DFT results

At the r2SCAN level, Y2Co (C2/m) shows a states at the Fermi level per eV per atom of its element (Y 4d) of 0.73 and a states at the Fermi level per eV per atom of its element (Co 3d) of 0.30.